Computed values

| compound | space group | system | theory | remark | result |
|---|---|---|---|---|---|
| Na₂LiRhCl₆ | No. 146 | - | PBEsol | - | shear modulus (Hill average) 8.74 GPa; Young's modulus (Hill average) 22.14 GPa; elastic constant C11 36.55 GPa; elastic constant C12 12.76 GPa; elastic constant C13 7.23 GPa |
| Cs2NaPrF6 | Fm-3m | - | r2SCAN | - | distance to the next valence band 0.00 eV |
| Cu4MgNiGa2S8 | I-4m2 | - | r2SCAN | - | magnetic moment 0.00 μB/atom |
| Sr₃Co(CN)₃ | No. 176 | - | r²SCAN + spin-orbit coupling | The undoped crystal's own electrons and holes change the coefficient by 10 μV/K or more up to 10¹⁸ per cm³ at 900 K, and the second set's often at heavier doping and lower temperature too. Those values hang on the gap, and on giving electrons and holes the same relaxation time. r2SCAN usually makes a gap too narrow. HSE06 gives these bands a gap of 1.68 eV | undoped Seebeck coefficient with scattering by density of states (900 K) -681 μV/K |
| TaNiAs | No. 189 | - | r2SCAN | - | density 12.37 g/cm³; mean distance to the nearest neighbour 2.416 Å; lattice constant a 6.122 Å; lattice constant c 3.904 Å; mean distance from the Ta site to its 15 nearest neighbours 2.900 Å |
| Co₂Si(P₂O₇)₂ | No. 15 | - | r²SCAN+U | - | electron density of states mass 31 m_e; effective density of conduction states at 300 K 4.4e+21 per cm³; distance to the next conduction band of its spin 0.01 eV; hole mass 10 m_e; hole density of states mass 9.4 m_e; effective density of valence states at 300 K 7.3e+20 per cm³ |
| Cs₂Np₂O₇ | No. 12 | - | r²SCAN+U | - | magnetic moment 0.00 μB/atom |
| Ti₂ZrZn₃ | No. 123 | on the lattice of Ti2NbZn3 | PBEsol | - | density of states within about 0.2 eV of the Fermi level 0.909 states/eV per atom; Drude plasma energy (mean over directions) 5.036 eV; Drude plasma energy (in the basal plane) 5.536 eV; Drude plasma energy (along c) 3.846 eV; resistivity times mean free path, ρλ (mean over directions) 8.428 10⁻¹⁶ Ω m²; resistivity times mean free path, ρλ (in the basal plane) 6.771 10⁻¹⁶ Ω m² |
| C₁₀H₁₁NO₂S | No. 2 | - | r²SCAN+rVV10 | - | quadrupole coupling size (S) 30.2 MHz; highest NQR line (S) 17.3 MHz |
| SrMg₁₁Rh | No. 12 | - | r2SCAN | - | volume 23.1 Å³/atom |
| C15Bi2O15W3 | P-1 | at 2 GPa | LDA | - | calculated smallest direct gap 1.982 eV |
| chalcopyrite MgSnP₂ | - | V(P), in the growth that favours it most | r²SCAN with HSE06 band edges | - | formation energy with Fermi level at valence band top (charge +3) 1.18 eV; formation energy with Fermi level at valence band top (charge +2) 1.19 eV; formation energy with Fermi level at valence band top (charge +1) 1.05 eV; formation energy with Fermi level at valence band top (charge 0) 1.90 eV; formation energy with Fermi level at valence band top (charge -1) 3.12 eV |